Computed values

## monoclinic SrBi2O4 (100) on monoclinic AlNbO4 (110)
r2SCAN+rVV10 results
separation work: 0.876 J/m^2
shortest film–substrate distance: 1.96 Å
interface dipole potential: -2.45 eV

## orthorhombic Ag2O3 (110) on cubic AlAs (110)
r2SCAN+rVV10 results
separation work: 5.37 J/m^2
shortest film–substrate distance: 1.69 Å
interface dipole potential: 1.25 eV

## tetragonal BaO2 (001) on cubic BaSnO3 (100)
r2SCAN+rVV10 results
separation work: 0.72 J/m^2
shortest film–substrate distance: 2.50 Å
interface dipole potential: -0.77 eV

## tetragonal WSi2 (101) on orthorhombic SiSe2 (110)
r2SCAN+rVV10 results
remark: this method failed a lab check: work of separation
separation work: 0.160 J/m^2